CuMg30MnO32 in P4/mmm by r²SCAN+U → convex hull distance ΔE_hull 17 meV atom⁻¹, mass per unit volume 3.77 g cm⁻³
Na6HgF8 in Fm-3m by r2SCAN → convex hull distance ΔE_hull 35 meV atom⁻¹, atomization energy per atom 3.58 eV per atom, mass per unit volume 3.99 g cm⁻³, energy of formation including the spin-orbit interaction -2.646 eV per atom
K2CoCl4 in P2_1/c by r²SCAN+U+rVV10 → convex hull distance ΔE_hull 2 meV atom⁻¹, mass per unit volume 2.42 g cm⁻³
Gd5AgS8 in I-4 by r2SCAN → convex hull distance ΔE_hull 27 meV atom⁻¹, atomization energy per atom 5.42 eV per atom, mass per unit volume 6.43 g cm⁻³
PbSb2O6-type MnSb2O6 by r²SCAN+U → convex hull distance ΔE_hull 27 meV atom⁻¹, mass per unit volume 5.96 g cm⁻³, energy of formation including the spin-orbit interaction -1.755 eV per atom
Rb2LiNbSe4 in Fddd by r²SCAN+rVV10 → convex hull distance ΔE_hull 23 meV atom⁻¹, atomization energy per atom 3.88 eV per atom, mass per unit volume 3.86 g cm⁻³
CaMgSnF6 in P312 by r2SCAN → convex hull distance ΔE_hull 123 meV atom⁻¹, atomization energy per atom 4.75 eV per atom, mass per unit volume 3.65 g cm⁻³, energy of formation including the spin-orbit interaction -3.371 eV per atom
KLi3PbO4 in P-1 by r2SCAN → convex hull distance ΔE_hull 0.0 meV atom⁻¹, atomization energy per atom 3.88 eV per atom, mass per unit volume 4.97 g cm⁻³, energy of formation including the spin-orbit interaction -1.659 eV per atom